First-principles data

Task: estimate the r2SCAN result for Ir15Fe4V (P4/mmm, tetragonal).
Answer: cell volume 276.0 Å³ and number of atoms in the cell 20

Task: estimate the PET-MAD-S 1.6 (machine-learned potential) result for ordered K0.5Na1.5N2Cl (Cm, monoclinic).
Answer: cell volume (20 atoms) 368.3 Å³

Task: estimate the rev-vdW-DF2 result for AsSb2P3 (Cm, monoclinic).
Answer: cell volume (12 atoms) 291.6 Å³

Task: estimate the PBE result for Tl2LiFeF6 (P-3m1).
Answer: cell volume 163.8 Å³ and number of formula units Z 1

Q: What does PBEsol give for SiSn (Pnnm, orthorhombic)?
A: The cell volume is 213.9 Å³ and the number of formula units Z is 4.

Q: What does PET-OMat-S (machine-learned potential) give for Ru3WO8 (P2/m, monoclinic)?
A: The cell volume is 132.3 Å³ and the number of atoms in the cell is 12.

Q: What does PET-OMat-S (machine-learned potential) give for alpha-tungsten diphosphide?
A: The cell volume is 179.0 Å³ and the number of atoms in the cell is 12.

Q: What does r2SCAN give for InSc2S (R3m, rhombohedral)?
A: The cell volume (hexagonal axes, Z = 3) is 251.9 Å³.

Q: What does PET-OMAD-S+D3(BJ) (machine-learned potential) give for ordered Sn0.75Ge0.25O2 (R-3, rhombohedral)?
A: The cell volume (hexagonal axes) is 372.4 Å³, the number of atoms in the cell is 36 and the volume per atom is 10.34 Å³.

Task: estimate the r2SCAN result for dipotassium tetrachloroplatinate (K2PtCl4) (P4/mmm, tetragonal).
Answer: cell volume (Z = 1) 203.1 Å³

Task: estimate the r2SCAN result for Zn8TeSe4S3 (P3m1).
Answer: cell volume 355.7 Å³ and number of formula units Z 1

Q: What does PBEsol give for ZrNH (F-43m, cubic)?
A: The cell volume (12 atoms) is 123.1 Å³.